DFT results

Ca4MgAl2Si3O14 [P1, no. 1], site: Ca1
functional: r²SCAN+U ΔSCF, scaled to measurement
energy of Ce³⁺'s lowest 4f-5d absorption: 3.46 eV
energy of Ce³⁺'s 5d-4f emission: 3.13 eV